First-principles data

Q: What does r2SCAN+rVV10 with HSE06 band edges give for P63/mmc Zn(0001) on P43212 ZnP2(001) (remark: this method failed a lab check: a barrier's change between two metals on one substrate)?
A: The barrier height Φ_Bn is 0.92 eV and the barrier height Φ_Bp is 1.21 eV.

Q: What does r2SCAN+rVV10 with HSE06 band edges give for a film of W(110) on WO₃(001)?
A: The barrier height Φ_Bn is 0.01 eV.

Task: estimate the r2SCAN+rVV10 with HSE06 band edges result for Hf(0001) (P6₃/mmc) deposited on CdCl₂(0001) (R-3m) (remark: this method failed a lab check: a barrier's change between two metals on one substrate).
Answer: barrier height Φ_Bn 0.35 eV and barrier height Φ_Bp 4.51 eV

Task: estimate the r2SCAN+rVV10 with HSE06 band edges result for IrO₂(100) (P4₂/mnm) deposited on KNbO₃(010) (Amm2) (remark: this method failed a lab check: a barrier's change between two metals on one substrate).
Answer: barrier height Φ_Bn 0.56 eV and barrier height Φ_Bp 2.73 eV

Q: What does r2SCAN+rVV10 with HSE06 band edges give for LaSn₃(110) (Pm-3m) deposited on AlAs(110) (F-43m) (remark: this method failed a lab check: a barrier's change between two metals on one substrate)?
A: The barrier height Φ_Bn is 0.92 eV and the barrier height Φ_Bp is 1.06 eV.

Q: What does r2SCAN with HSE06 band edges give for the Y₃Si₅/BeTe(110) interface (remark: this method failed a lab check: a barrier's change between two contacts on one III–V crystal; this method failed a lab check: a barrier's change between two nitrides or other such compounds on Si or Ge)?
A: The barrier height Φ_Bn is 1.86 eV and the barrier height Φ_Bp is 0.549 eV.

Q: What does r2SCAN+rVV10 with HSE06 band edges give for a film of Au(111) on SrHfO₃(001)?
A: The barrier height Φ_Bn is 2.82 eV.

Q: What does r2SCAN with HSE06 band edges give for the ZrCr₂/AlN(000-1) interface (remark: this method failed its lab check)?
A: The barrier height Φ_Bn is 1.23 eV and the barrier height Φ_Bp is 4.38 eV.

Task: estimate the r2SCAN+rVV10 with HSE06 band edges result for Cu₃Sn(100) (Pmmn) deposited on ScAlO₃(001) (Pnma) (remark: this method failed a lab check: a barrier's change between two metals on one substrate).
Answer: barrier height Φ_Bn 3.05 eV and barrier height Φ_Bp 3.49 eV

Task: estimate the r2SCAN+rVV10 with HSE06 band edges result for Ta₅Si₃(211) (I4/mcm) deposited on As₂Te₃(001) (C2/m) (remark: this method failed a lab check: a barrier's change between two metals on one substrate).
Answer: barrier height Φ_Bn 0.131 eV and barrier height Φ_Bp 0.535 eV

Task: estimate the r2SCAN+rVV10 with HSE06 band edges result for AuSn₄(010) (Ccce) deposited on BiO₂(11-1) (C2/c) (remark: this method failed a lab check: a barrier's change between two metals on one substrate).
Answer: barrier height Φ_Bn 0.249 eV and barrier height Φ_Bp 2.06 eV

Task: estimate the r2SCAN+rVV10 with HSE06 band edges result for Pmmn CuTe(001) on P63mc AlN(10-10) (remark: this method failed a lab check: a barrier's change between two metals on one substrate).
Answer: barrier height Φ_Bn 3.89 eV and barrier height Φ_Bp 1.75 eV

Q: What does r2SCAN+rVV10 with HSE06 band edges give for single-layer ZrSe₃ contacted by Bi(0001) (remark: the sheet didn't stay whole; this method failed a lab check: a barrier's change between two contacts, against spectra)?
A: The barrier height Φ_Bn is 0.872 eV and the barrier height Φ_Bp is 0.352 eV.

Q: What does r2SCAN+rVV10 with HSE06 band edges give for TiAl(101) (P4/mmm) deposited on BN(110) (F-43m) (remark: this method failed a lab check: a barrier's change between two metals on one substrate)?
A: The barrier height Φ_Bn is 3.31 eV and the barrier height Φ_Bp is 2.48 eV.

Task: estimate the r2SCAN+rVV10 with HSE06 band edges result for Ti(10-10) (P6₃/mmc) deposited on Ca₄Bi₂O(001) (I4/mmm) (remark: this method failed a lab check: a barrier's change between two metals on one substrate).
Answer: barrier height Φ_Bn 0.460 eV and barrier height Φ_Bp 0.463 eV

Q: What does r2SCAN+rVV10 with HSE06 band edges give for Ru(10-11) (P6₃/mmc) deposited on BiGaO₃(010) (Pcca) (remark: this method failed a lab check: a barrier's change between two metals on one substrate)?
A: The barrier height Φ_Bn is 0.47 eV and the barrier height Φ_Bp is 2.47 eV.